{"compound": "Sc2TeS2", "space_group": "Fddd", "method": "HSE06", "calculated bandgap [eV]": 0.68}
{"compound": "K₂(OH)Br", "space_group": "#11", "system": "CB electrons", "method": "r2SCAN with spin–orbit coupling", "S at carrier concentration 1e+18 cm⁻³ and T = 900 K [uV/K]": -528, "S at carrier concentration 1e+19 cm⁻³ and T = 900 K [uV/K]": -332, "S at carrier concentration 1e+20 cm⁻³ and T = 900 K [uV/K]": -151}
{"compound": "Ca₃Sb", "space_group": "#221", "method": "r2SCAN", "magnetic moment [Bohr magnetons per atom]": 0.00}
{"compound": "SrGaPO", "space_group": "#186", "system": "positive charge carriers (holes)", "method": "HSE06 with spin–orbit coupling", "S at carrier concentration 1e+18 cm⁻³ and T = 300 K [uV/K]": 478, "S at carrier concentration 1e+19 cm⁻³ and T = 300 K [uV/K]": 291, "S at carrier concentration 1e+20 cm⁻³ and T = 300 K [uV/K]": 150, "S at carrier concentration 1e+21 cm⁻³ and T = 300 K [uV/K]": 42}
{"compound": "TaNbO5", "space_group": "Pm", "system": "+0.8% biaxial strain in the (001) plane", "method": "HSE06", "calculated Eg^dir [eV]": 3.528}
{"compound": "Ti2RuO5", "space_group": "Cc", "method": "r2SCAN+U", "calculated density [g/cc]": 5.46, "decomposition energy ΔEd (compound minus competing phases) [meV per atom]": 113}
{"compound": "Ba₂TmNbO₆", "space_group": "#225", "system": "Ba on the Tm site (Ba_Tm)", "method": "HSE06", "remark": "4f levels left out", "transition level ε(1+/1−) measured from the VBM [eV]": 1.27, "transition level ε(1+/1−) measured down from the CBM [eV]": 3.23}
{"compound": "Ge₂MoO₆", "space_group": "#15", "method": "HSE06", "high-frequency dielectric constant": 3.70, "optical refractive index": 1.92, "n_max − n_min": 0.097, "reflectance R (hν < Eg)": 0.100, "optical polarizability [Å³ per formula unit]": 13.5}
{"compound": "MgCd₂S₃", "space_group": "#44", "system": "Cd on the S site (Cd_S), 2b (0, 0.5, 0.27)", "method": "HSE06", "transition level ε(4+/2+) measured from the VBM [eV]": 0.34, "transition level ε(4+/2+) measured down from the CBM [eV]": 2.44}
{"compound": "NaAlSb₄", "space_group": "#62", "system": "temperature: 300", "method": "r2SCAN+rVV10", "highest principal lattice thermal conductivity (LTC) at room temperature from an r2SCAN phonon BTE calculation [W m-1 K-1]": 1.62, "direction-averaged phonon thermal conductivity of the isotopically pure crystal at room temperature from the Boltzmann transport equation with r2SCAN [W m-1 K-1]": 0.86, "proportion of heat-carrying phonon scattering due to four-phonon interactions in an r2SCAN BTE calculation at room temperature [%]": 19.8, "phonon mean-free-path at a normalised accumulated thermal conductivity of 0.5 at room temperature (Peierls–Boltzmann equation, r²SCAN) [nm]": 8.6, "lattice contribution to the thermal conductivity along a at room temperature (Boltzmann transport, r2SCAN functional) [W m-1 K-1]": 0.48, "κL along b at room temperature (r2SCAN, phonon BTE) [W m-1 K-1]": 1.62}
{"compound": "C2H8Hg3NSb3Se8", "space_group": "Aem2", "method": "HSE06", "calculated minimum direct band gap [eV]": 2.47, "calculated band gap including spin-orbit coupling [eV]": 2.39, "calculated lowest direct energy gap with spin–orbit effects [eV]": 2.39}
{"compound": "Zn₄Hg₃Se₃Te₄", "space_group": "#160", "method": "PET-MAD-S 1.6 (machine-learned potential)", "formation energy [eV atom⁻¹]": -0.45}